Task: estimate the r²SCAN+rVV10 result for TlBaPS4 [P21/m].
Answer: 46 component of the elastic stiffness tensor in Voigt notation -0.6 GPa

Task: estimate the r²SCAN+rVV10 result for MgO-Al2O3-HfO2 glass (35.2 mol% HfO2 and 21.2 mol% Al2O3, balance MgO) (remark: a learned potential made the glass).
Answer: material density 5.46 g/cm³

Q: What does LDA give for In3Al4SbAs6 [Cm, No. 8] (remark: doubtful: it includes the strain energy of another functional's geometry)?
A: The heat of formation is -0.30 eV atom⁻¹.

Task: estimate the MACE-MPA-0 (machine-learned potential) result for ZnSiPSb [Cc, No. 9].
Answer: heat of formation -0.12 eV atom⁻¹